monoclinic Cu2Ge(PO4)2(OH)2·4H2O (P21/c, no. 14) | r2SCAN+U | magnetic moment 0.0 μ_B/atom
AgRhMo2O8 (P-3m1) | r2SCAN shifted to the HSE06 gap | photon energy hν at the 1 per micron onset of direct absorption 3.42 eV | calculated absorption edge offset above Eg 0.14 eV | photon energy hν at the 10 per micron onset of direct absorption 3.43 eV | coefficient of direct absorption for 589 nm light 0.00 per μm | ideal solar cell efficiency for a 0.5 μm thick absorber with direct absorption only 1.5 %
tetragonal SbF5 (antimony pentafluoride) (I4/m, no. 87) | r2SCAN+rVV10 | elastic modulus c11 32.1 GPa | elastic modulus c12 11.3 GPa | elastic modulus c13 7.0 GPa | elastic modulus c33 266 GPa | elastic modulus c44 19.6 GPa | elastic modulus c66 16.7 GPa
monoclinic Cd2Na2O3 (P21/c, no. 14) | r2SCAN shifted to the HSE06 gap | refractive index extrapolated to infinite wavelength 2.01 | ε_inf 4.06 | n at 589 nm 2.26 | optical anisotropy Δn in the long-wavelength limit 0.127 | 589 nm birefringence 0.355 | photon energy hν at the 1 per micron onset of direct absorption 1.54 eV
hexagonal ZrNiSn (zirconium nickel tin) (P63mc, no. 186) | DFT (r2SCAN) | CIE L* 76 | a* value 0.00 | yellowness (b*) 4 | CIE 1976 a,b chroma 4
trigonal Mo3N3H (P-3m1, no. 164) | DFT (r2SCAN) | theoretical density 8.30 g/cm³ | E_coh per atom 5.23 eV/atom | DOS(EF) 0.35 per eV per atom
tetragonal TaTe4 (tantalum tetratelluride) (P4/mcc, no. 124), vanadium on the tantalum site, 1 out of 8 | PBEsol+U (remark: doubtful: the moment doesn't fit the electron count, so bands are partly filled on this k-mesh) | total spin moment per cell 1.676 Bohr magnetons | maximum spin magnetic moment on a single atom 1.970 Bohr magnetons
α-quartz SiO2 (P3221), Al on Si's site next to interstitial H | hybrid DFT (HSE06) | total spin moment for q = +1 1 Bohr magnetons | total spin moment for q = 0 0 Bohr magnetons
BaSrHf2O6 (I-42m) | DFT (r2SCAN) | theoretical density 7.96 g/cm³
cubic PtNi6Sb (Fm-3m, no. 225) | DFT (r2SCAN) | calculated electronic band gap 0.0 eV
tetragonal Al2AgPtLa (P4/nmm, no. 129) | PBEsol + spin-orbit coupling | rms Fermi velocity √⟨v_F²⟩ 0.45 ×10⁶ m/s | ħω_ln 11 meV | ħω̄_2 16 meV | Eliashberg function moment 2∫ω α²F(ω) dω 130 meV² | phonon energy at 50% of the integrated e-ph coupling strength λ 10 meV | highest phonon energy ħω_max 39 meV
orthorhombic Pd3FeO6 (Cmmm, no. 65) | hybrid DFT (HSE06) | calculated minimum vertical gap between the valence and conduction bands 0.59 eV